First-principles data

## Cs₃CdCl₅ (I4/mcm)
r2SCAN+rVV10 shifted to the HSE06 gap results
refractive index at long wavelengths: 1.66
electronic permittivity: 2.76
refractive index at 589 nm: 1.68
birefringence at long wavelengths: 0.002
birefringence at 589 nm: 0.002
Abbe number: 44

## Rb₂LiSbS₄ (Fddd)
r2SCAN+rVV10 shifted to the HSE06 gap results
refractive index at long wavelengths: 1.98
electronic permittivity: 3.91
refractive index at 589 nm: 2.06
birefringence at long wavelengths: 0.048
birefringence at 589 nm: 0.055
Abbe number: 16

## C₉H₃N₃ (P2₁)
r2SCAN+rVV10 shifted to the HSE06 gap results
refractive index at long wavelengths: 1.79
electronic permittivity: 3.21
refractive index at 589 nm: 1.85
birefringence at long wavelengths: 0.455
birefringence at 589 nm: 0.515
Abbe number: 17

## LiTaIrAl (F4̄3m)
r2SCAN shifted to the HSE06 gap results
refractive index at long wavelengths: 4.09
electronic permittivity: 16.7
refractive index at 589 nm: 6.05
onset of direct absorption at 1 per μm: 2.06 eV
calculated onset above band gap: 1.00 eV
onset of direct absorption at 10 per μm: 2.13 eV

## La2AlP3 (C2/c)
r2SCAN shifted to the HSE06 gap results
refractive index at long wavelengths: 3.43
electronic permittivity: 11.8
refractive index at 589 nm: 3.98
birefringence at long wavelengths: 0.182
birefringence at 589 nm: 0.274
onset of direct absorption at 1 per μm: 1.46 eV

## C₉H₇Cl₂NO (P1̄)
r2SCAN+rVV10 shifted to the HSE06 gap results
refractive index at long wavelengths: 1.91
electronic permittivity: 3.66
refractive index at 589 nm: 2.02
birefringence at long wavelengths: 0.514
birefringence at 589 nm: 0.616
Abbe number: 8.5

## CaAu₂GeSe₄ (I222)
r2SCAN+rVV10 shifted to the HSE06 gap results
refractive index at long wavelengths: 2.73
electronic permittivity: 7.44
refractive index at 589 nm: 3.02
birefringence at long wavelengths: 0.247
birefringence at 589 nm: 0.309
onset of direct absorption at 1 per μm: 2.49 eV

## Tl₂PbMo₂O₈ (R3̄m)
r2SCAN shifted to the HSE06 gap + spin-orbit coupling results
refractive index at long wavelengths: 2.17
electronic permittivity: 4.72
refractive index at 589 nm: 2.25
birefringence at long wavelengths: 0.012
birefringence at 589 nm: 0.029
Abbe number: 20

## Na₄BiH (C2/m)
r2SCAN shifted to the HSE06 gap + spin-orbit coupling results
refractive index at long wavelengths: 2.87
electronic permittivity: 8.22
refractive index at 589 nm: 2.87
birefringence at long wavelengths: 0.154
birefringence at 589 nm: 0.036
onset of direct absorption at 1 per μm: 1.10 eV

## LiBi2InO6 (R3)
r2SCAN shifted to the HSE06 gap results
refractive index at long wavelengths: 2.40
electronic permittivity: 5.78
refractive index at 589 nm: 3.07
birefringence at long wavelengths: 0.048
birefringence at 589 nm: 0.000
onset of direct absorption at 1 per μm: 2.21 eV

## Sr₆Bi₂SbN (P2₁/c)
r2SCAN+rVV10 shifted to the HSE06 gap results
refractive index at long wavelengths: 3.02
electronic permittivity: 9.13
refractive index at 589 nm: 3.92
birefringence at long wavelengths: 0.096
birefringence at 589 nm: 0.141
onset of direct absorption at 1 per μm: 1.08 eV

## SrAlSnH (P3m1)
r2SCAN shifted to the HSE06 gap results
refractive index at long wavelengths: 3.45
electronic permittivity: 11.9
refractive index at 589 nm: 4.79
birefringence at long wavelengths: 0.488
birefringence at 589 nm: 1.252
onset of direct absorption at 1 per μm: 1.68 eV

## Bi6O5F8 (P1)
r2SCAN shifted to the HSE06 gap + spin-orbit coupling results
refractive index at long wavelengths: 2.12
electronic permittivity: 4.51
refractive index at 589 nm: 2.20
birefringence at long wavelengths: 0.089
birefringence at 589 nm: 0.104
Abbe number: 21

## TlAgNpCl6 (P-31c)
r2SCAN+rVV10 shifted to the HSE06 gap results
refractive index at long wavelengths: 1.87
electronic permittivity: 3.50
refractive index at 589 nm: 1.94
birefringence at long wavelengths: 0.006
birefringence at 589 nm: 0.015
onset of direct absorption at 1 per μm: 2.65 eV

## C13H21Cl2Ir (P-1)
r2SCAN+rVV10 shifted to the HSE06 gap results
refractive index at long wavelengths: 1.77
electronic permittivity: 3.14
refractive index at 589 nm: 1.81
birefringence at long wavelengths: 0.106
birefringence at 589 nm: 0.125
Abbe number: 30

## TlBS₃ (Cc)
r2SCAN shifted to the HSE06 gap results
refractive index at long wavelengths: 2.43
electronic permittivity: 5.90
refractive index at 589 nm: 2.57
birefringence at long wavelengths: 0.196
birefringence at 589 nm: 0.216
onset of direct absorption at 1 per μm: 3.02 eV